Calculated properties

compound	space group	system	method	remark	VBM depth below vacuum [eV]
yttrium fluoride (YF3)	P-3c1	(0001) surface plane, outermost layer 3 F, subsurface F, from the bulk band edges	HSE06	-	10.56
FeO6PtSb (0001)	P-31c	outermost layer a half-occupied layer of Fe, subsurface 3 O, from the bulk band edges	r2SCAN+U	-	8.21
bismuth indate (BiInO3)	C2/c	(110) surface plane, outermost layer a half-occupied layer of In, subsurface O, from the bulk band edges	HSE06	-	6.48
Al2Se2SrTe2 (011)	Cccm	outermost layer TeSe, subsurface SrAl2, from the bulk band edges	r2SCAN+rVV10	-	5.93
CdSe4Zn3 (001)	P-4m2	outermost layer a half-occupied layer of Zn, subsurface Se and Cd, from the bulk band edges	r2SCAN+rVV10	-	5.60
barium hexafluorosilicate (BaSiF6)	R-3m	(01-12) surface plane, outermost layer a half-occupied layer of F, subsurface 2 F and BaSi, from the bulk band edges	HSE06	-	10.29
C7H9Cl4Hg2NO	P-1	(-111) surface, ending in H over H and H, from the bulk band edges	HSE06	-	7.42
bismuth trifluoride (BiF3)	Cmcm	(110) surface plane, 13.7 Å slab	optPBE-vdW	-	7.71
CsI4 (102)	P21/c	outermost layer I, subsurface CsI, from the bulk band edges	r2SCAN+rVV10	-	5.91
B2O4V (010)	C2/c	outermost layer VO2, subsurface 2 B, from the bulk band edges	HSE06	-	5.24
CoSi3P3	P21	(100) surface, ending in P over 2 Si, from the bulk band edges	HSE06	-	5.83
Cu2GaLaO7Sr2 (310)	Ima2	outermost layer Cu, subsurface Cu and Sr, from the bulk band edges	r2SCAN	-	4.60
Ag2Cu(NO3)4	P-1	(100) surface, ending in half a plane of O over NO (out of NO3) and O, from the bulk band edges	r2SCAN	-	7.24
bismuth niobate (BiNbO4)	C2/c	(100) surface plane, outermost layer a half-occupied layer of Bi, subsurface O, from the bulk band edges	HSE06	-	5.19
antifluorite lithium oxide (110)	-	outermost layer a half-occupied layer of Li2O, subsurface Li2O, from the bulk band edges	r2SCAN	-	5.02
Pb2HgF6	Immm	(001) surface, 12.2 Å film	HSE06	-	7.22
LiO2Tb (011)	Pnma	outermost layer O, subsurface Li, from the bulk band edges	r2SCAN	4f levels left out	5.74
N2ScY (001)	P4/mmm	outermost layer YN, subsurface ScN, from the bulk band edges	r2SCAN	-	2.67
Ca4AlSn3	I4/mcm	(101) surface, 10.6 Å film	HSE06	-	3.49
ZnGa2GeN4	Pmn21	(110) surface	r2SCAN	-	5.91
potassium hexachlororuthenate(IV) (K2RuCl6)	C2/m	(11-1) surface plane, outermost layer KCl2, subsurface Cl, from the bulk band edges	r2SCAN+rVV10	-	5.92
Ge3Si	P-4m2	(001) surface, ending in Ge over Si, from the bulk band edges	HSE06	-	4.87
orthorhombic perovskite yttrium scandate (001)	-	5.4 Å slab	HSE12	-	7.01
AlO4W (100)	Cmmm	outermost layer O, subsurface AlWO2, from the bulk band edges	HSE06	-	7.38
O7Rb2Sn3 (001)	Pnma	-	r2SCAN	-	4.98
Ca3SiN3F	C2/c	(021) surface, ending in half a plane of Ca2N2 over Ca, from the bulk band edges	r2SCAN	-	3.03
AgCuZrTe3	C2/m	(20-1) surface, ending in Te over Te and Zr, from the bulk band edges	r2SCAN+rVV10	-	4.82
KPrS2 (10-14)	R-3m	outermost layer S, subsurface KPr, from the bulk band edges	r2SCAN+rVV10	4f levels left out	5.13
Y2HfO5	Cmcm	(001) surface, 16.1 Å film	PBEsol	-	4.37
wurtzite boron arsenide (10-10)	-	-	r2SCAN	-	4.82
Ga2InSe2Te	-	isolated sheet, in-plane uniaxial ε = +3%, ⊥ shortest lattice translation, other dimensions kept constant	HSE06@PBE	doubtful	5.67
LuN4O12Rb (001)	P-421c	-	r2SCAN	-	8.30